Formula  Symmetry  Case  Functional  Result
Pnma CaZrO3(001) on F-43m BAs(110)  -  -  r²SCAN+rVV10  work of separation 1.57 J/m²; shortest distance across 1.45 Å; interface dipole -2.94 eV
Cu2HgSiSe2S2  C2  (100) facet, terminated by half a layer of Cu over Se, from the bulk band edges  DFT-r2SCAN  surface electron affinity 4.4 eV